Computed values

Within HSE06 with spin–orbit coupling, electrons in Cu2ZnSnTeSe3 (Cm) is found to have a largest ratio of power factor to scattering time at 300 K with a thermopower of at least 100 μV/K in magnitude of 2.4 ×10¹⁰ W/(m K² s), a largest ratio of power factor to scattering time at 600 K with a thermopower of at least 100 μV/K in magnitude of 9.2 ×10¹⁰ W/(m K² s) and a largest ratio of power factor to scattering time at 900 K with a thermopower of at least 100 μV/K in magnitude of 20 ×10¹⁰ W/(m K² s).
N-type carriers in Cu2Te3Ti (No. 12) was studied in r2SCAN with spin–orbit coupling (remark: The undoped crystal's own electrons and holes change the coefficient by 10 μV/K or more up to 10²⁰ per cm³ at 300 K, up to 10²⁰ at 600 K and up to 10²¹ at 900 K, and the second set's often at heavier doping and lower temperature too. Those values, of which some even have their sign reversed, hang on the overlap, and on giving electrons and holes the same relaxation time. r2SCAN can close a real gap), where its maximum power factor divided by relaxation time at 300 K equals 8.9 ×10¹⁰ W/(m K² s), its maximum power factor divided by relaxation time at 600 K equals 11 ×10¹⁰ W/(m K² s) and its maximum power factor divided by relaxation time at 900 K equals 9.0 ×10¹⁰ W/(m K² s).
Within r2SCAN with spin–orbit coupling, p-type carriers in GeSi3 (No. 115) (remark: The undoped crystal's own electrons and holes change the coefficient by 10 μV/K or more up to 10¹⁸ per cm³ at 600 K and up to 10¹⁹ at 900 K, and the second set's often at heavier doping and lower temperature too. Those values hang on the gap, and on giving electrons and holes the same relaxation time. r2SCAN usually makes a gap too narrow. HSE06 gives these bands a gap of 0.89 eV) is found to have a largest ratio of power factor to scattering time at 300 K with a thermopower of at least 100 μV/K in magnitude of 12 ×10¹⁰ W/(m K² s).
Within HSE06 with spin–orbit coupling, n-type carriers in CdC6O4Cl2·3H2O (No. 15) is found to have a maximum power factor divided by relaxation time at 300 K of 5.6 ×10¹⁰ W/(m K² s) and a maximum power factor divided by relaxation time at 900 K of 4.3 ×10¹⁰ W/(m K² s).
Holes in Bi3SbTe6 (R-3m) was studied in r2SCAN with spin–orbit coupling (remark: The undoped crystal's own electrons and holes change the coefficient by 10 μV/K or more up to 10¹⁹ per cm³ at 300 K, up to 10²⁰ at 600 K and up to 10²⁰ at 900 K, and the second set's often at heavier doping and lower temperature too. Those values hang on the gap, and on giving electrons and holes the same relaxation time. r2SCAN usually makes a gap too narrow. HSE06 gives these bands a gap of 0.12 eV), where its maximum power factor divided by relaxation time at 300 K equals 17 ×10¹⁰ W/(m K² s), its maximum power factor divided by relaxation time at 600 K equals 32 ×10¹⁰ W/(m K² s) and its maximum power factor divided by relaxation time at 900 K equals 43 ×10¹⁰ W/(m K² s).
Within r2SCAN with spin–orbit coupling, n-type carriers in AuP (No. 74) (remark: The undoped crystal's own electrons and holes change the coefficient by 10 μV/K or more up to 10¹⁸ per cm³ at 900 K, and the second set's often at heavier doping and lower temperature too. Those values hang on the gap, and on giving electrons and holes the same relaxation time. r2SCAN usually makes a gap too narrow. HSE06 gives these bands a gap of 1.19 eV) is found to have a maximum power factor divided by relaxation time at 300 K of 5.2 ×10¹⁰ W/(m K² s), a maximum power factor divided by relaxation time at 600 K of 22 ×10¹⁰ W/(m K² s) and a maximum power factor divided by relaxation time at 900 K of 50 ×10¹⁰ W/(m K² s).
Within r2SCAN with spin–orbit coupling, p-type carriers in CaO6SnTe (No. 149) (remark: The holes are so heavy that they may hop rather than move in bands, which the calculation assumes) is found to have a maximum power factor divided by relaxation time at 300 K of 14 ×10¹⁰ W/(m K² s), a maximum power factor divided by relaxation time at 600 K of 18 ×10¹⁰ W/(m K² s) and a maximum power factor divided by relaxation time at 900 K of 19 ×10¹⁰ W/(m K² s).
Electrons in In2GeTe4 (I-4) was studied in HSE06 with spin–orbit coupling, where its maximum power factor divided by relaxation time at 300 K equals 19 ×10¹⁰ W/(m K² s), its maximum power factor divided by relaxation time at 600 K equals 46 ×10¹⁰ W/(m K² s) and its maximum power factor divided by relaxation time at 900 K equals 69 ×10¹⁰ W/(m K² s).
N-type carriers in O12WY6 (No. 148) was studied in HSE06 with spin–orbit coupling (remark: The electrons are so heavy that they may hop rather than move in bands, which the calculation assumes), where its maximum power factor divided by relaxation time at 300 K equals 3.5 ×10¹⁰ W/(m K² s), its maximum power factor divided by relaxation time at 600 K equals 2.3 ×10¹⁰ W/(m K² s) and its maximum power factor divided by relaxation time at 900 K equals 1.9 ×10¹⁰ W/(m K² s).
Within r2SCAN with spin–orbit coupling, p-type carriers in B2C2Ca (No. 140) (remark: The undoped crystal's own electrons and holes change the coefficient by 10 μV/K or more up to 10¹⁸ per cm³ at 600 K and up to 10¹⁹ at 900 K, and the second set's often at heavier doping and lower temperature too. Those values hang on the gap, and on giving electrons and holes the same relaxation time. r2SCAN usually makes a gap too narrow. HSE06 gives these bands a gap of 0.98 eV) is found to have a maximum power factor divided by relaxation time at 300 K of 21 ×10¹⁰ W/(m K² s), a maximum power factor divided by relaxation time at 600 K of 78 ×10¹⁰ W/(m K² s) and a maximum power factor divided by relaxation time at 900 K of 140 ×10¹⁰ W/(m K² s).
Within r2SCAN with spin–orbit coupling, n-type carriers in Hg2P4SiSn (No. 82) (remark: The undoped crystal's own electrons and holes change the coefficient by 10 μV/K or more up to 10¹⁸ per cm³ at 900 K, and the second set's often at heavier doping and lower temperature too. Those values hang on the gap, and on giving electrons and holes the same relaxation time. r2SCAN usually makes a gap too narrow. HSE06 gives these bands a gap of 1.17 eV) is found to have a maximum power factor divided by relaxation time at 300 K of 4.2 ×10¹⁰ W/(m K² s), a maximum power factor divided by relaxation time at 600 K of 16 ×10¹⁰ W/(m K² s) and a maximum power factor divided by relaxation time at 900 K of 34 ×10¹⁰ W/(m K² s).
N-type carriers in B12MgSi2 (No. 62) was studied in r2SCAN with spin–orbit coupling, where its maximum power factor divided by relaxation time at 300 K equals 7.2 ×10¹⁰ W/(m K² s), its maximum power factor divided by relaxation time at 600 K equals 21 ×10¹⁰ W/(m K² s) and its maximum power factor divided by relaxation time at 900 K equals 38 ×10¹⁰ W/(m K² s).
Holes in Ba3Al2S6 (C2/c) was studied in r2SCAN with spin–orbit coupling, where its maximum power factor divided by relaxation time at 300 K equals 4.7 ×10¹⁰ W/(m K² s), its maximum power factor divided by relaxation time at 600 K equals 7.5 ×10¹⁰ W/(m K² s) and its maximum power factor divided by relaxation time at 900 K equals 9.4 ×10¹⁰ W/(m K² s).
N-type carriers in AgAuBaSiTe4 (No. 5) was studied in r2SCAN with spin–orbit coupling (remark: The undoped crystal's own electrons and holes change the coefficient by 10 μV/K or more up to 10¹⁸ per cm³ at 300 K, up to 10¹⁹ at 600 K and up to 10²⁰ at 900 K, and the second set's often at heavier doping and lower temperature too. Those values, of which some even have their sign reversed, hang on the gap, and on giving electrons and holes the same relaxation time. r2SCAN usually makes a gap too narrow. HSE06 gives these bands a gap of 0.44 eV), where its largest ratio of power factor to scattering time at 600 K with a thermopower of at least 100 μV/K in magnitude equals 10 ×10¹⁰ W/(m K² s) and its largest ratio of power factor to scattering time at 900 K with a thermopower of at least 100 μV/K in magnitude equals 16 ×10¹⁰ W/(m K² s).
Within HSE06 with spin–orbit coupling, p-type carriers in InS2Y (No. 160) is found to have a maximum power factor divided by relaxation time at 300 K of 2.8 ×10¹⁰ W/(m K² s), a maximum power factor divided by relaxation time at 600 K of 7.6 ×10¹⁰ W/(m K² s) and a maximum power factor divided by relaxation time at 900 K of 13 ×10¹⁰ W/(m K² s).
Electrons in ZnInGeAs3 (Cm) was studied in HSE06 with spin–orbit coupling, where its maximum power factor divided by relaxation time at 300 K equals 5.1 ×10¹⁰ W/(m K² s), its maximum power factor divided by relaxation time at 600 K equals 19 ×10¹⁰ W/(m K² s) and its maximum power factor divided by relaxation time at 900 K equals 36 ×10¹⁰ W/(m K² s).